Calculated properties

crystal; space group; method; volume of the conventional unit cell (20 atoms) [Å³]
GeSiTe3; P21/c; r²SCAN+rVV10; 644.2